First-principles data

Compound; Space group; Theory; Zr 4d contribution to N(E_F) in states per eV per Zr atom; Pt 5d contribution to N(E_F) in states per eV per Pt atom; Au 5d contribution to N(E_F) in states per eV per Au atom; In 5s contribution to N(E_F) in states per eV per In atom; In 5p contribution to N(E_F) in states per eV per In atom
ZrPtAuIn; F-43m; r2SCAN; 0.83; 0.25; 0.13; 0.028; 0.34